{"compound": "intermetallic Tc3FeAl4", "space_group": "Pmma, No. 51", "system": "(103) facet", "method": "r2SCAN", "surface energy [J/m2]": 2.09}